Computed values

Zn3MoN4 in Pmn21 was studied in r2SCAN meta-GGA, where its electron effective mass equals 2.00 m_e.

Within r2SCAN+U, BaCuCrF7 in Cc is found to have an electron effective mass of 14.00 m_e.

Cs3Ba2UTe6 in C2/m was studied in r2SCAN+rVV10, where its electron effective mass equals 4.00 m_e.

Within r2SCAN+rVV10, TiSc3Cs3S8 in R-3m is found to have an electron effective mass of 1.20 m_e.

Within DFT (PBEsol), Li2SnGeS4 in Cm is found to have an electron effective mass of 0.39 m_e.

RbNa3Au2Sb2 in Pm was studied in r2SCAN+rVV10, where its electron effective mass equals 0.22 m_e.

Within DFT (PBEsol), Ba4SiGeTe8 in Pm (remark: doubtful) is found to have an electron effective mass of 0.59 m_e.

Within r2SCAN+rVV10, PtSeO3 in C2/m is found to have an electron effective mass of 1.20 m_e.

Within SCAN, Al2InLaO6 in R32 is found to have an electron effective mass of 0.37 m_e.

HgLiCl3 in C2/m was studied in r2SCAN+D3(BJ), where its electron effective mass equals 0.53 m_e.

Within r2SCAN meta-GGA, Lu2CsF8 in Cmmm is found to have an electron effective mass of 5.00 m_e.

vanadium pentoxide (V2O5) in Pbam (at the lattice parameters of Ta2O5) was studied in DFT (PBEsol), where its electron effective mass equals 0.75 m_e.